CoLiF<sub>6</sub> (P-1) / r2SCAN+U / total spin moment per formula unit 0.00 μB
Si<sub>4</sub>BC<sub>4</sub>P (R3m) / DFT-r2SCAN / total spin moment per formula unit 0.00 μB
MoBe<sub>2</sub>TlF<sub>8</sub> (R-3) / r2SCAN+U / total spin moment per formula unit 3.0 μB
Cr<sub>2</sub>NaO<sub>4</sub> (Imma) / MS2 (remark: not the ground state) / total spin moment per formula unit 0.00 μB
Nb<sub>2</sub>TiCoO<sub>8</sub> (C2) / r2SCAN+U / total spin moment per formula unit 0.00 μB
CuAl2-type FeGe<sub>2</sub> / DFT-PBE / total spin moment per formula unit 0.00 μB
Mg<sub>2</sub>BaS<sub>3</sub> (Cmcm) / r2SCAN+rVV10 / total spin moment per formula unit 0.00 μB
InCu<sub>6</sub>NaO<sub>8</sub> (Pm-3) / r2SCAN+U / total spin moment per formula unit 0.00 μB
MnYbF<sub>7</sub> (P2<sub>1</sub>) / r2SCAN+U / total spin moment per formula unit 2.00 μB
TiOF<sub>2</sub> (P4mm) / rev-vdW-DF2 / total spin moment per formula unit 0.00 μB
FeIr2Cd3 (P4/mmm) / BLYP (remark: not the ground state) / total spin moment per formula unit 3.07 μB
TmAl2Ge2 (P4/nmm) / DFT-r2SCAN (remark: 4f moments left out) / total spin moment per formula unit 0.00 μB